Calculated properties

Task: estimate the HSE06 result for BaSeS₂ in P4̄2₁m, no. 113.
Answer: computed band gap 2.25 eV

Task: estimate the HSE06 result for BaFe₁₂O₁₉ in P6₃/mmc, no. 194.
Answer: computed band gap 2.68 eV

Q: What does r2SCAN+U+rVV10 give for SnVBr₄ in P2/m, no. 10?
A: The energy above hull is 53 meV/atom, the density is 4.56 g/cm³ and the formation energy with spin-orbit coupling is -0.959 eV/atom.

Q: What does HSE06 + SOC give for valence-band holes in SnTeSe₄ in P2/m, no. 10?
A: The Seebeck coefficient at 300 K (doping 1e+18 per cm³) is 486 μV/K, the Seebeck coefficient at 300 K (doping 1e+19 per cm³) is 368 μV/K, the Seebeck coefficient at 300 K (doping 1e+20 per cm³) is 191 μV/K and the Seebeck coefficient at 300 K (doping 1e+21 per cm³) is 67 μV/K.

Q: What does r2SCAN+U+rVV10 give for KMnInI₄ in P2₁/m, no. 11?
A: The mean spins with what they induce (Mn) is 5 μB.

Task: estimate the rVV10 result for Sn₂Pb₂S₂TeSe in Pm, no. 6.
Answer: lowest optical phonon at the zone centre (negative if imaginary) 21.64 cm⁻¹

Task: estimate the r2SCAN+rVV10 result for As₀.₂₃Te₀.₇₇ glass (remark: a learned potential made the glass; this method failed its lab check; its conductivities tend to be low).
Answer: Allen-Feldman thermal conductivity at 300 K 0.136 W/(m K) and thermal diffusivity at 300 K 0.117 mm²/s

Q: What does HSE12 give for Zr₂CSi in P6₃/mmc, no. 194 (remark: without LO-TO splitting)?
A: The top optical phonon is 578 cm-1.

Task: estimate the r2SCAN with HSE06 band edges result for the Al_Ge defect in Ge(TeO₃)₂ in P2₁/c, no. 14 (Δμ at the growth limit of lowest defect ΔH_f).
Answer: formation energy with Fermi level at valence band top (charge 0) 1.59 eV and formation energy with Fermi level at valence band top (charge -1) 2.91 eV

Task: estimate the r2SCAN+rVV10 with HSE06 band edges result for Fd-3m MgAl2O4(100) on F-43m GaAs(100), fit 2.
Answer: valence offset (film less substrate) -3.75 eV and conduction offset (film less substrate) 2.21 eV

Q: What does r2SCAN give for MnZn₂Ga in I4/mmm, no. 139?
A: The energy of formation is -0.09 eV/atom.

Q: What does HSE06 give for VO(PO₄) in C2/m, no. 12?
A: The computed least direct gap is 3.63 eV and the computed band gap with spin-orbit coupling is 3.35 eV.